{"compound": "Li3BiO4", "space_group": "P4_2/mnm, #136", "method": "r2SCAN, averaged at 300 K", "mean hole mass [mₑ]": 3.78}
{"compound": "rock-salt lanthanum antimonide", "space_group": "Fm-3m, #225", "system": "-3% biaxial strain in the (001) plane, other dimensions held", "method": "DFT-r2SCAN", "density of states within about 0.2 eV of the Fermi level [states/eV per atom]": 0.095, "energy relative to the unstrained cell [meV/atom]": 32.86, "mean in-plane stress, positive in tension [GPa]": -5.394}